| compound | space group | system | method | remark | result |
|---|---|---|---|---|---|
| monoclinic Y6AlTe5 | C2/m | - | r2SCAN+rVV10 | - | shear modulus 35.0 GPa; Young's modulus 88.3 GPa; Poisson ratio 0.26; density 5.73 g/cm³; hydrostatic bulk modulus 61.8 GPa; universal anisotropy index 1.5 |
| ErPtSi | Pnma | - | r2SCAN meta-GGA | - | states at Fermi level with spin-orbit coupling 0.40 per eV per atom |
| L10 VIr | P4/mmm | (100) surface, ending in Ir over V and, on the other side, ending in V over Ir | r2SCAN meta-GGA | - | mean surface energy 2.92 J/m²; mean tensile surface stress averaged over directions 1.4 N/m |
| hexagonal RbPbAs | P6_3mc | point defect Au_{Pb}, on 1 of 8 sublattice sites | r2SCAN meta-GGA | doubtful: the moment doesn't fit the electron count, so bands are partly filled on this k-mesh | net spin moment of the cell 0.556 μB; largest spin moment on one atom 0.085 μB |